[r²SCAN] La-Ni compound La3Ni (Cmcm): ρλ along the worst axis = 24.3 ×10⁻¹⁶ Ω m², degree of transport spin polarisation = -3 %
[PET-MAD-S 1.6+D3(BJ) (machine-learned potential)] Cs2TaSCl5 (I4mm): C44 = 9.45 GPa, Poisson's ratio (Voigt–Reuss–Hill average) = 0.294, longitudinal acoustic velocity (polycrystalline average) = 2.427 km/s, transverse wave speed cT in a polycrystalline solid = 1.311 km/s, θD^el = 140.4 K